Simulation summary

| Formula | Space group | Method | Remark | Result |
|---|---|---|---|---|
| tetragonal Rh₄NiMg₅ | P4/mmm | r2SCAN | - | total magnetization 0.00 μB per formula unit |
| tetragonal Bi₂AlGa | I-42d | r2SCAN+rVV10 | - | total spin moment 0.00 μB/formula unit |
| Cs2InCrI6 | Fm-3m | PBEsol | not the ground state | magnetic moment per formula unit 3.0 μB |
| Na(HF)2F·H2O | C2221 | r2SCAN+rVV10 | - | magnetic moment per formula unit 0.00 μB |
| tetragonal InMg₂La₃ | P4/mmm | r2SCAN | - | magnetic moment 0.21 μB per formula unit |
| monoclinic Zr₂Sc₃ | C2/c | r2SCAN | - | net magnetic moment per f.u. 0.00 μ_B |
| rhombohedral Co₃Mn₂ | R-3m | r2SCAN | - | total magnetization 12.51 μB per formula unit |
| AgNiVO4 | Pnma | r2SCAN+U | - | net moment 0.00 μB/formula unit |
| tetragonal Ga₄Pt₅Mn | P4/mmm | PBEsol | another spin order may be lower | total spin moment per formula unit 4.1 μB |
| orthorhombic In₂Pt₂Sc | Pmmn | r2SCAN+rVV10 | - | total spin moment 0.00 μB/formula unit |
| triclinic Mn₄Cu₆Sr₃Ba₃O₈S₆ | P1 | r2SCAN+U | - | total spin moment per formula unit 0.04 μB |
| tetragonal NiAg₂Ir | I4/mmm | r2SCAN | another spin order may be lower | net magnetic moment 1.55 μB/formula unit |
| monoclinic Fe₂TlF₇ | P2₁ | r2SCAN+U | - | magnetic moment 0.00 μB/formula unit |
| Sr4Ga10Sn13 | I-43m | r2SCAN | - | total spin moment per formula unit 0.00 μB |
| monoclinic YCeNa₂Te₄ | P2/m | r2SCAN+rVV10 | - | total spin moment 0.00 μB per formula unit |
| orthorhombic IrCo₃ | Pmm2 | PBEsol | - | total magnetization 5.31 μB per formula unit |